r²SCAN predicts that NiIr2Zn in C2/m has a maximum ρλ over the transport axes of 13.7 ×10⁻¹⁶ Ω m² and a current spin polarization of 12 %. r²SCAN predicts that YSc2In9 in P4/mmm has a maximum ρλ over the transport axes of 12.7 ×10⁻¹⁶ Ω m². r2SCAN+rVV10 gives Rb3NpV2Se6 in C2/m a maximum ρλ over the transport axes of 300 ×10⁻¹⁶ Ω m² and a current spin polarization of 100 %. r²SCAN predicts that RuIrGa2 in P4/mmm has a maximum ρλ over the transport axes of 12.7 ×10⁻¹⁶ Ω m². r²SCAN predicts that Mg3Zn13 in Amm2 has a maximum ρλ over the transport axes of 8.96 ×10⁻¹⁶ Ω m². r²SCAN predicts that Cu2PdAsSe4 in I-4 has a maximum ρλ over the transport axes of 22.7 ×10⁻¹⁶ Ω m². r²SCAN predicts that Sc8CTe3S3 in R-3m has a maximum ρλ over the transport axes of 73.6 ×10⁻¹⁶ Ω m². r²SCAN predicts that Ti6C3ON2 in C2/m has a maximum ρλ over the transport axes of 15.8 ×10⁻¹⁶ Ω m². r²SCAN predicts that Ba3Sn5 in Fdd2 has a maximum ρλ over the transport axes of 283 ×10⁻¹⁶ Ω m². r²SCAN gives CaAu4Cd2 in I4/mmm a maximum ρλ over the transport axes of 18.3 ×10⁻¹⁶ Ω m². r²SCAN gives La2PtAu3Ga4 in P-4m2 a maximum ρλ over the transport axes of 48.8 ×10⁻¹⁶ Ω m². r²SCAN gives V3RhC in C2/m a maximum ρλ over the transport axes of 26.6 ×10⁻¹⁶ Ω m². r²SCAN predicts that YPd6Zn in P4/mmm has a maximum ρλ over the transport axes of 12.2 ×10⁻¹⁶ Ω m². r²SCAN gives Sc2CoAgC in P4/mmm a maximum ρλ over the transport axes of 24.2 ×10⁻¹⁶ Ω m². r²SCAN predicts that Zr9In2Sn in P4/mmm has a maximum ρλ over the transport axes of 19.8 ×10⁻¹⁶ Ω m². r²SCAN predicts that V7Ni in I4/mmm has a maximum ρλ over the transport axes of 15.2 ×10⁻¹⁶ Ω m². r²SCAN gives NbWB2 in Amm2 a maximum ρλ over the transport axes of 11.8 ×10⁻¹⁶ Ω m². r²SCAN predicts that V2AlSb3 in P-4m2 has a maximum ρλ over the transport axes of 96.4 ×10⁻¹⁶ Ω m². r2SCAN+U predicts that Tl3NpI8 in C222 has a maximum ρλ over the transport axes of 444 ×10⁻¹⁶ Ω m² and a current spin polarization of -1 %. r²SCAN predicts that YIrAl4Ge2 in R-3m has a maximum ρλ over the transport axes of 48.5 ×10⁻¹⁶ Ω m². r²SCAN gives GdOs2B2 in Fddd a maximum ρλ over the transport axes of 46.5 ×10⁻¹⁶ Ω m² and a current spin polarization of -12 %. r²SCAN predicts that Ca7Pd3 in P6_3mc has a maximum ρλ over the transport axes of 39.2 ×10⁻¹⁶ Ω m². r2SCAN+rVV10 gives Co3IrSe8 in C2/m a maximum ρλ over the transport axes of 25.9 ×10⁻¹⁶ Ω m². r²SCAN predicts that La3Cu3Zn in Cmcm has a maximum ρλ over the transport axes of 21.4 ×10⁻¹⁶ Ω m².